* Al3PAsSb (space group Cm): PBE+D4 cell volume 285.6 Å³, number of atoms in the cell 12, volume per atom 23.80 Å³